Task: estimate the LDA result for tetragonal Mg-Ru-Au compound Mg3RuAu2 (P4/mmm).
Answer: cell volume V 95.38 Å³, number of atoms in the cell 6 and volume per atom 15.90 Å³

Q: What does HSE give for tetragonal Co-Ni compound Co4Ni (I4/m) (remark: doubtful: the cell isn't fully relaxed)?
A: The cell volume V (10 atoms) is 114.6 Å³.

Task: estimate the LDA result for tetragonal Al3PAs2 (I-4m2).
Answer: cell volume V (12 atoms) 258.8 Å³

Task: estimate the LDA result for La2Zn2AsSbO2 (P4mm).
Answer: cell volume V 153.1 Å³, number of formula units Z 1 and volume per atom 19.14 Å³

Task: estimate the PBEsol+U result for trigonal Cd2SSe (P3m1).
Answer: cell volume V 105.9 Å³ and number of formula units Z 1

Task: estimate the r²SCAN result for orthorhombic copper ruthenium oxide Cu2RuO5 (Immm).
Answer: cell volume V 181.0 Å³, number of formula units Z 2 and volume per atom 11.31 Å³

Q: What does GFN1-xTB (tight binding) give for orthorhombic ruthenium nickel silicide RuNi3Si8 (Cmmm)?
A: The cell volume V is 364.7 Å³ and the number of formula units Z is 2.

Task: estimate the r2SCAN+D4 result for monoclinic Pt5Te2Cl8 (C2/m).
Answer: cell volume V 739.8 Å³ and number of formula units Z 2